DFT results

r2SCAN+U predicts that LiVO(PO4) (Pnma) (at 300 K) has a κ_lat of 3.7 W m⁻¹ K⁻¹, an isotope-pure lattice thermal conductivity (LTC) of 3.7 W m⁻¹ K⁻¹, a κ_lat (grain size 100 nm) of 3.1 W m⁻¹ K⁻¹, a lattice thermal diffusivity of 1.4 mm²/s, a constant-volume volumetric heat capacity ρc_v of 2.63 MJ/(m³ K) and a Cv-weighted anharmonic phonon linewidth as % of frequency of 3.3.
r2SCAN+rVV10 gives the MgPSe3(0001) [R-3]/Ca4Sb2O(001) [I4/mmm] interface a W_sep of 0.298 J/m2, a shortest film–substrate distance of 3.49 angstrom and a potential step due to the interface dipole of 0.0935 eV.
r2SCAN gives Al5NbTa2 (I4/mmm, No. 139) an electronic density of states near the Fermi level (within about 0.2 eV) of 0.341 states/eV per atom, a Voigt–Reuss–Hill shear modulus of 76.25 GPa, a modulus of elasticity (Hill average) of 195.4 GPa, an elastic tensor component C11 of 202.2 GPa, an elastic tensor component C12 of 153.2 GPa and an elastic tensor component C13 of 107.4 GPa.
HSE06 + SOC gives hole carriers in O7RhSbY2 (Imma, No. 74) a thermopower S with 1e+18 carriers/cm³ at 600 K of 647 uV/K, a thermopower S with 1e+19 carriers/cm³ at 600 K of 449 uV/K, a thermopower S with 1e+20 carriers/cm³ at 600 K of 255 uV/K and a thermopower S with 1e+21 carriers/cm³ at 600 K of 89 uV/K.
DD-RSH-CAM gives S on Ge's site in β-GeS2 (P21/c) (site 4e at 0.34 0.5 0.7) (remark: further charges may be stable) a double donor level (2+/+) above Ev of 0.49 eV, a double donor level (2+/+) below Ec of 3.89 eV, a donor level (+/0) above Ev of 1.87 eV, a donor level (+/0) below Ec of 2.52 eV, a transition level (0/2−) above Ev of 3.01 eV and a transition level (0/2−) below Ec of 1.37 eV.
r2SCAN+U gives BaAgCu2F8 (I-4) a F 2p orbital occupancy per atom of 5.7 and an occupied F 2p band center relative to the Fermi level of -3.28 eV.
HSE06 predicts that C substituting for O in amorphous SiNO (atomic ratio Si:N:O = 40:40:20) (mean across sites) (remark: this method failed its lab check in oxides; a learned potential made the glass) has an effective correlation energy U for charge state +1 of 0.90 eV, an effective correlation energy U for charge state 0 of 0.67 eV and an effective correlation energy U for charge state -1 of 0.89 eV.
r2SCAN+U gives O10P2PbV2 (P21/c, No. 14) a band gap pressure coefficient of -4.6 meV/GPa, a calculated volume deformation potential of the band gap aV of 0.36 eV, a calculated aV (lowest direct gap) of 0.46 eV, a d ln M/d ln V of 0.21 and a bulk modulus B of 78.8 GPa.